orthorhombic sodium yttrium carbonate [P222, #16] by r2SCAN meta-GGA -> magnetic moment per formula unit 0.00 μB
triclinic Cs2Pa(O2)F5 [P1, #1] by r2SCAN meta-GGA -> magnetic moment per formula unit 0.00 μB
tetragonal iron telluride [P4/nmm, #129] by GGA-PBE (remark: other calculations of this phase find no net moment) -> magnetic moment per formula unit 2.01 μB
monoclinic RbSiF5 [C2, #5] by r2SCAN+rVV10 -> magnetic moment per formula unit 0.00 μB
cubic SrMn3Ge4O12 [Im-3, #204] by PBE+U (remark: another spin order may be lower) -> magnetic moment per formula unit 5.0 μB
orthorhombic Sm2YMn4Sn4 [Immm, #71] by GGA-PBEsol (remark: another spin order may be lower) -> magnetic moment per formula unit 25.00 μB
orthorhombic LaYIn2 [Pmmm, #47] by r2SCAN meta-GGA -> magnetic moment per formula unit 0.00 μB
EuSO4 [I-42m] by r2SCAN meta-GGA -> magnetic moment per formula unit 7.00 μB